Simulation summary

We ran GGA-PBEsol on rhombohedral Al<sub>4</sub>C<sub>3</sub> [#166] and found that its unit cell volume (hexagonal axes, Z = 3) is 241.2 Å³. We ran r²SCAN+rVV10 on C<sub>5</sub>H<sub>8</sub>N<sub>6</sub>O [#14] and found that its unit cell volume (80 atoms) is 772.8 Å³ and its volume per atom is 9.660 Å³. When NaCuGaF6 [P-31c] is calculated with r²SCAN, the unit cell volume (18 atoms) is 224.5 Å³. We ran HSE06 on CSi<sub>3</sub> [#160] and found that its unit cell volume (hexagonal axes) is 350.7 Å³ and its number of atoms in the cell is 24.